triclinic V₄MgO₁₀ in P-1 | Boltzmann equation in r2SCAN+U | r2SCAN+U coherence fraction κ_C/(κ_P + κ_C) at 300 K: 4.87 % | mean relative phonon linewidth at 300 K (r2SCAN+U): 1.8 %